First-principles data

* ZnBa₂F₆ (I4/mmm, tetragonal): HSE06 hybrid DFT volume of the conventional unit cell 277.5 Å³, number of atoms in the cell 18
* Ca₃SiO (Imma, orthorhombic): PET-OMAD-S (machine-learned potential) volume of the conventional unit cell 404.5 Å³, number of formula units Z 4
* calcium metaniobate (C2/m, monoclinic): MACE-MPA-0 (machine-learned potential) volume of the conventional unit cell (Z = 2) 258.9 Å³
* hexasodium disilicate (R3̄, rhombohedral): DFT (PBEsol) volume of the conventional unit cell (hexagonal axes) 550.4 Å³, number of atoms in the cell 45
* KCoVSiO6 (C2): r²SCAN+U volume of the conventional unit cell (Z = 4) 497.6 Å³, volume per atom 12.44 Å³
* Si₂S₃O (C2, monoclinic): r2SCAN meta-GGA volume of the conventional unit cell (12 atoms) 247.4 Å³
* FeKSiO₄ (P31c, trigonal): HSE06 hybrid DFT volume of the conventional unit cell 218.1 Å³, number of atoms in the cell 14
* Sn3Si (P-4m2): PET-MAD-S 1.6 (machine-learned potential) volume of the conventional unit cell 125.0 Å³, number of atoms in the cell 4, volume per atom 31.24 Å³
* Rb₃SbBr₆ (Fm3̄m, cubic): DFT (PBEsol) volume of the conventional unit cell (Z = 4) 1672 Å³
* SnZn4Te2Se3 (Cm): rev-vdW-DF2 volume of the conventional unit cell (Z = 2) 558.3 Å³, volume per atom 27.92 Å³
* ZnPd₃ (Pmmm, orthorhombic): DFT (PBEsol) volume of the conventional unit cell (4 atoms) 56.88 Å³
* germanium carbide (Ama2, orthorhombic): optPBE-vdW volume of the conventional unit cell (Z = 8) 271.5 Å³
* La₂Li₂KCs₃Cl₁₂ (P4̄m2, tetragonal): PET-OMat-S (machine-learned potential) volume of the conventional unit cell 629.2 Å³, number of formula units Z 1, volume per atom 31.46 Å³
* L12 NiAu₃ (Pm3̄m, cubic): optB86b-vdW volume of the conventional unit cell (Z = 1) 63.31 Å³
* CoMnBe₂ (Fm3̄m, cubic): DFT (PBEsol) volume of the conventional unit cell 144.5 Å³, number of formula units Z 4
* Al₃PtCo₂Zr₃ (P6̄2m, hexagonal): r2SCAN meta-GGA volume of the conventional unit cell (9 atoms) 148.9 Å³, volume per atom 16.54 Å³
* ordered Ga₀.₅In₀.₅As (P3m1, trigonal): revPBE volume of the conventional unit cell 109.2 Å³, number of atoms in the cell 4
* Al₂Cd₄PNO₄ (Cm, monoclinic): DFT (PBEsol) volume of the conventional unit cell 364.7 Å³, number of formula units Z 2
* NbTaW2 (P4/mmm): SevenNet-0 (machine-learned potential) volume of the conventional unit cell 68.31 Å³, number of formula units Z 1
* D022 niobium trialuminide: DFT (PBE) volume of the conventional unit cell (Z = 2) 128.6 Å³, volume per atom 16.08 Å³
* Ba4SrTl2Bi (I4/mcm): DFT (PBEsol) volume of the conventional unit cell (Z = 4) 1276 Å³
* NbTi₃N₄ (Pm3̄m, cubic): PET-OMAD-S (machine-learned potential) volume of the conventional unit cell (Z = 1) 76.88 Å³, volume per atom 9.610 Å³
* CoAg2Cu3 (P-3m1): EAM (force field) volume of the conventional unit cell (6 atoms) 83.48 Å³
* In₃CuSb₂S₂ (P4̄m2, tetragonal): HSE12s volume of the conventional unit cell 222.4 Å³, number of formula units Z 1